DFT results

YMgPdCu in F-43m
functional: DFT-r2SCAN
interband ε2 (3 eV): 6.2
interband ε2 (5 eV): 6.0

ordered Sn₀.₂₅Ge₀.₇₅Te(101̄1) surface in R3m, rhombohedral, terminated by 2 Ge over 2 Te and, on the other side, terminated by 2 Te over Sn
functional: r²SCAN+rVV10
mean surface energy: 0.37 J/m²
mean tensile surface stress averaged over directions: 0.1 N/m

cubic scandia in Ia3̄, cubic, pair made of a Zr atom occupying a Sc lattice site and a N atom occupying an O lattice site (ZrSc–NO)
functional: PBE0
remark: N_O–Zr_Sc(+5) has rearranged away from the named sites; N_O–Zr_Sc(+5) may not be converged
binding energy (positive if they attract) (N_O(+4) + Zr_Sc(+1) → N_O–Zr_Sc(+5)): -1.20 eV

cubic perovskite BaVO₃, neutral missing O atom (Va_{O}), O-rich
functional: DFT-r2SCAN
defect formation energy: 3.61 eV

ScPd₄Cu in Cmmm, orthorhombic
functional: DFT-r2SCAN
mean interband ε2 from 800 to 2500 nm: 32

CoV2S6 in C2/m
functional: r²SCAN+rVV10
mean on site force constant (Co): 203 N/m
mean on site force constant (V): 253 N/m
mean on site force constant (S): 154 N/m

Cmcm Y3Ge4(001) on P-43m Cu3NbS4(110)
functional: r²SCAN+rVV10
shortest distance across: 2.37 Å

TiV₂O₄ in P1̄, triclinic
functional: r²SCAN+U
bulk modulus: 166 GPa

Eu₂Te₄O₁₁ in C2/c, monoclinic
functional: DFT-r2SCAN
elastic constant (C11): 131 GPa
elastic constant (C12): 27.8 GPa
elastic constant (C13): 33.2 GPa
elastic constant (C22): 107 GPa
elastic constant (C23): 39.2 GPa
elastic constant (C33): 71.3 GPa

amorphous Si20Te80
functional: r²SCAN+D3
remark: a learned potential made the glass
formation energy: 0.050 eV/atom

KGe₂N₃ in Cmc2₁, orthorhombic
functional: DFT-r2SCAN
nearest neighbours (Ge–N): 1.78 Å
nearest neighbours (K–N): 2.70 Å

U₂RuC₂ in I4/mmm, tetragonal
functional: DFT-r2SCAN
permittivity at 633 nm (ε1): 1.6
permittivity at 633 nm (ε2): 22

MnIn(BO₃)₂ in P1̄, triclinic
functional: r²SCAN with spin–orbit coupling
orbital moments (spins along [1 −0.96 −0.47], Mn): -0.025 μB

Sr₂N₂Cl in C2/c, monoclinic
functional: DFT-r2SCAN
distance to the next valence band of its spin: 0.00 eV

Mn₂FeN₂ in I4/mmm, tetragonal
functional: DFT-r2SCAN
field gradient Vzz (N): -0.55 ×10²¹ V/m²
field gradient's asymmetry (N): 0.00
quadrupole coupling size (N): 0.273 MHz
highest NQR line (N): 0.205 MHz

TiGeSi(010) surface in Cmcm, orthorhombic, slab: large
functional: RPBE
adsorption energy of H by RPBE: 0.13 eV

Zn₂GaV₃O₁₁ in P1̄, triclinic
functional: DFT-r2SCAN
energy above hull: 2 meV/atom
cohesive energy: 5.28 eV/atom
density: 4.31 g/cm³

P63/mmc La(0001) on P-3m1 MgCl2(0001)
functional: r²SCAN+rVV10 with HSE06 band edges
remark: this method failed a lab check: a barrier's change between two metals on one substrate
electron barrier: 0.282 eV
hole barrier: 6.72 eV

SiNF in Pmn2₁, orthorhombic, mobile electrons
functional: r²SCAN with spin–orbit coupling
highest power factor over relaxation time (300 K): 18 ×10¹⁰ W/(m K² s)
highest power factor over relaxation time (600 K): 39 ×10¹⁰ W/(m K² s)
highest power factor over relaxation time (900 K): 60 ×10¹⁰ W/(m K² s)

Cs₃ErY₂S₆ in C2/m, monoclinic
functional: DFT-HSE06
remark: 4f levels left out
calculated band gap: 3.04 eV

Zr₅Si in R32, rhombohedral
functional: PET-OMat-S (machine-learned potential)
lowest optical phonon at the zone centre (negative if imaginary): 73.00 cm⁻¹

ScAgCuIn in F4̄3m, cubic
functional: HSE12
volume: 17.9 Å³ per atom

HfZrO4 in P-1, interstitial O, in the growth that favours it most
functional: r²SCAN with HSE06 band edges
formation energy with Fermi level at valence band top (charge +2): 1.03 eV
formation energy with Fermi level at valence band top (charge +1): 1.74 eV
formation energy with Fermi level at valence band top (charge 0): 2.74 eV
formation energy with Fermi level at valence band top (charge -1): 5.38 eV
formation energy with Fermi level at valence band top (charge -2): 7.44 eV

InAlO3 in R3c, -1.5% biaxial strain in the (0001) plane, other dimensions held
functional: rev-vdW-DF2
hole mass (harmonic mean over directions): 2.277 m_e